* Zr₂TaRh₃ (Immm): DFT-r2SCAN Fermi-level density of states 0.41 per eV per atom
* Pd6Pt2Ge (P-1): DFT-r2SCAN Fermi-level density of states 1.14 per eV per atom